Calculated properties

crystal, space group, functional, ρ_calc [g/cc], E_compound − E_competing phases [meV per atom], D(E_F) [per eV per atom]
orthorhombic HoFeC2, Amm2, r2SCAN, 8.41, 25, 0.38